- ZrAgZn<sub>2</sub> in Cmcm, No. 63: r2SCAN mean atomic volume 17.0 A^3/atom
- ScNb<sub>2</sub> in I4/mmm, No. 139: r2SCAN mean atomic volume 20.1 A^3/atom
- TiMnRhPb in F-43m, No. 216: PET-OMat-S (machine-learned potential) mean atomic volume 15.7 A^3/atom
- Ta<sub>2</sub>Co<sub>3</sub>Ru in R-3m, No. 166: PET-OMat-S (machine-learned potential) mean atomic volume 13.4 A^3/atom